Calculated properties

We ran DFT-r2SCAN on tetragonal Ba2GeIn7(001) surface (P-4m2) (remark: on the first side of (001), N next to Ba, H to In) and found that its r2SCAN dissociative adsorption energy of NH3 (adjacent fragments) is -0.14 eV.